| crystal | symmetry | theory | result |
|---|---|---|---|
| Ga3O3N | P1 | r²SCAN | hole effective mass at 3 degrees from the crystallographic c direction 7.4 m0 |
| C2H8AgAsF6N2 | Pnma | r2SCAN+rVV10 | effective mass of holes in the b direction 2.9 m0; m_h* along a 6.0 m0; hole effective mass along the c axis 12 m0 |
| CaIn2S4 | Cccm | r²SCAN | effective mass of holes in the b direction 0.54 m0; hole effective mass along the c axis 1.1 m0; m_h* along a 1.6 m0 |
| Tl3LaPu2Te6 | C2/m | r2SCAN+rVV10 | effective mass of holes at 6° to the ab-plane normal 0.62 m0; effective mass of holes in the b direction 0.68 m0; hole effective mass at 6 degrees from the crystallographic a direction 0.82 m0 |
| BaSc2F8 | C2/m | r²SCAN | effective mass of holes in the b direction 12 m0; hole effective mass at 11 degrees from the crystallographic a direction 17 m0; effective mass of holes at 11° to the ab-plane normal 28 m0 |
| Gd2(CN2)3 | R-3c | r²SCAN | effective hole mass parallel to the ab plane 4.0 m0; hole effective mass along the c axis 2.1 m0 |
| CaIr4In2Ge4 | I-42m | r²SCAN | effective hole mass parallel to the ab plane 0.43 m0; hole effective mass along the c axis 0.21 m0 |
| MgMn3Br8 | R-3m | r2SCAN+U+rVV10 | effective hole mass parallel to the ab plane 2.0 m0 |
| Ba5As2OS | Cmc21 | r2SCAN+rVV10 | m_h* along a 0.18 m0; hole effective mass along the c axis 0.88 m0; effective mass of holes in the b direction 1.4 m0 |
| Cs2NaTlAs2 | Ibam | r2SCAN+rVV10 | m_h* along a 0.39 m0; hole effective mass along the c axis 1.0 m0; effective mass of holes in the b direction 2.7 m0 |
| CsWSbO6 | Ima2 | r²SCAN | effective mass of holes in the b direction 3.1 m0; m_h* along a 3.1 m0; hole effective mass along the c axis 5.9 m0 |
| CoMn2(PO4)3 | P-1 | r2SCAN+U | effective mass of holes at 11° to the ab-plane normal 1.1 m0; hole mass m_h at 11° off the b-axis 5.3 m0; hole effective mass at 14 degrees from the crystallographic a direction 8.0 m0 |
| Tl3Ba2PaS6 | C2/m | r2SCAN+rVV10 | hole effective mass m_h* normal to the (001) plane 0.48 m0; m_h* along a 0.95 m0; effective mass of holes in the b direction 1.1 m0 |
| Cu3AsS3 | C2/c | r²SCAN | effective mass of holes in the b direction 0.77 m0; m_h* (4° from a*) 1.3 m0; hole effective mass at 4 degrees from the crystallographic c direction 3.6 m0 |
| AgAlP2S6 | C2 | r2SCAN+rVV10 | effective mass of holes in the b direction 0.52 m0; effective hole mass 18° away from the [101] direction 1.1 m0; effective hole mass 11° away from the [10−1] direction 3.0 m0 |
| CdBeS2 | P-4m2 | r²SCAN | effective hole mass parallel to the ab plane 0.76 m0; hole effective mass along the c axis 0.86 m0 |
| Sr3Sc2O5Se | P4/mmm | r²SCAN | effective hole mass parallel to the ab plane 0.72 m0 |
| Rb2NaTl3Cl6 | C2/m | r2SCAN+rVV10 | effective hole mass 7° away from the [101] direction 1.8 m0; effective hole mass 6° away from the [10−1] direction 6.4 m0; effective mass of holes in the b direction 6.5 m0 |
| C14H14N4O4 | P-1 | r2SCAN+rVV10 | effective hole mass 6° away from the [111] direction 41 m0 |
| Cm2(CN2)NCl | Cmmm | r²SCAN | hole effective mass along the c axis 0.77 m0; effective mass of holes in the b direction 6.0 m0; m_h* along a 12 m0 |
| indium tribromide | R-3 | r2SCAN+rVV10 | effective hole mass parallel to the ab plane 2.6 m0; hole effective mass along the c axis 4.3 m0 |
| Sr2AcPaP4 | P2/m | r2SCAN+rVV10 | effective mass of holes at 18° to the ab-plane normal 0.29 m0; effective mass of holes in the b direction 0.75 m0; hole effective mass at 18 degrees from the crystallographic a direction 0.96 m0 |
| KSb2Cl7 | P-1 | r2SCAN+rVV10 | effective hole mass 8° away from the [1−1−1] direction 3.1 m0; effective hole mass 20° away from the [11−1] direction 6.0 m0; hole effective mass at 28 degrees from the crystallographic a direction 9.9 m0 |
| CsLaTe2 | P63/mmc | r2SCAN+rVV10 | effective hole mass parallel to the ab plane 0.75 m0; hole effective mass along the c axis 16 m0 |
| Na2Th(PO4)2 | C2/c | r²SCAN | effective hole mass 3° away from the [101] direction 5.3 m0; effective mass of holes in the b direction 6.7 m0; effective hole mass 13° away from the [10−1] direction 19 m0 |
| AlMoO(PO4)2 | P4/ncc | r2SCAN+U | effective hole mass parallel to the ab plane 24 m0; hole effective mass along the c axis 47 m0 |
| Rb3TlV2Cl9 | C2/m | r2SCAN+U+rVV10 | m_h* (8° from a*) 45 m0 |
| CaSnVO5 | C2/c | r2SCAN+U | effective hole mass 11° away from the [10−1] direction 4.7 m0; effective hole mass 6° away from the [101] direction 9.1 m0; effective mass of holes in the b direction 9.7 m0 |
| Cu2MgMn4(PO4)6 | P1 | r2SCAN+U | effective hole mass 16° away from the [011] direction 3.4 m0; effective hole mass 21° away from the [01−1] direction 14 m0; m_h* (17° from a*) 26 m0 |
| Ba3NdRu2O9 | P63/mmc | r²SCAN | effective hole mass parallel to the ab plane 12 m0; hole effective mass along the c axis 11 m0 |
| IrSbP | P21/c | r²SCAN | effective hole mass 6° away from the [10−1] direction 0.24 m0; effective mass of holes in the b direction 0.40 m0; effective hole mass 7° away from the [101] direction 1.3 m0 |
| Bi2Ga4O9 | Pbam | r²SCAN | m_h* along a 2.6 m0; effective mass of holes in the b direction 4.3 m0; hole effective mass along the c axis 13 m0 |